Task: estimate the HSE06+D3 result for MgCdS2 in P-4m2.
Answer: cell volume V 92.36 Å³ and number of formula units Z 1

Q: What does LDA give for chalcopyrite lithium gallium ditelluride?
A: The cell volume V is 451.9 Å³ and the number of formula units Z is 4.

Q: What does PBEsol give for Ba4Sr6CoPd in Pmmm?
A: The cell volume V is 558.2 Å³ and the number of atoms in the cell is 12.

Task: estimate the SevenNet-0 (machine-learned potential) result for CsBeF3 in P212121.
Answer: cell volume V 395.5 Å³, number of formula units Z 4 and volume per atom 19.78 Å³